First-principles data

formula & symmetry & functional & HSE06 Young's modulus [GPa] & shear modulus G [GPa] & bulk modulus [GPa] & modulus of rigidity for the most compliant shear plane and direction [GPa] \\
\hline
VTi$_{2}$O$_{4}$ & Fdd2, No. 43 & HSE06 hybrid DFT & 230 & 89 & 180 & 57.6 \\